{"formula": "Mg3Ag4Al2", "sg": "C2/m", "xc": "DFT-r2SCAN", "CIE L*": 88, "a* (CIELAB colour)": -1, "CIELAB b*": -3, "C*": 3}
{"formula": "HfPd6Au2", "sg": "P42/mnm", "xc": "DFT-r2SCAN", "CIE L*": 78, "a* (CIELAB colour)": 2, "CIELAB b*": 3, "C*": 4}
{"formula": "Ba2Al", "sg": "I4/mmm", "xc": "r²SCAN+rVV10", "CIE L*": 78, "a* (CIELAB colour)": -3, "CIELAB b*": 10, "C*": 10}
{"formula": "La2NiPd3Sb4", "sg": "P-4m2", "xc": "DFT-r2SCAN", "CIE L*": 75, "a* (CIELAB colour)": 0.00, "CIELAB b*": 4, "C*": 4}
{"formula": "AlB2-type ThNi2", "xc": "DFT-r2SCAN", "CIE L*": 81, "a* (CIELAB colour)": 3, "CIELAB b*": 2, "C*": 4}
{"formula": "YScPdAu", "sg": "F-43m", "xc": "DFT-r2SCAN", "CIE L*": 75, "a* (CIELAB colour)": 0.00, "CIELAB b*": 32, "C*": 32}
{"formula": "PdAg2", "sg": "C2/m", "xc": "DFT-r2SCAN", "CIE L*": 82, "a* (CIELAB colour)": 0.00, "CIELAB b*": 5, "C*": 5}
{"formula": "HfNi2Ir", "sg": "P4/mmm", "xc": "DFT-r2SCAN", "CIE L*": 81, "a* (CIELAB colour)": 0.00, "CIELAB b*": -4, "C*": 4}
{"formula": "YCoAl3", "sg": "Pnma", "xc": "DFT-r2SCAN", "CIE L*": 73, "a* (CIELAB colour)": -3, "CIELAB b*": -5, "C*": 5}
{"formula": "BaLaAg2Sb2", "sg": "P-3m1", "xc": "r²SCAN+rVV10", "CIE L*": 75, "a* (CIELAB colour)": -1, "CIELAB b*": 9, "C*": 9}
{"formula": "LaAuZn3", "sg": "I4mm", "xc": "DFT-r2SCAN", "CIE L*": 81, "a* (CIELAB colour)": -1, "CIELAB b*": 6, "C*": 6}
{"formula": "HfCuZn2", "sg": "F-43m", "xc": "DFT-r2SCAN", "CIE L*": 75, "a* (CIELAB colour)": 3, "CIELAB b*": 9, "C*": 9}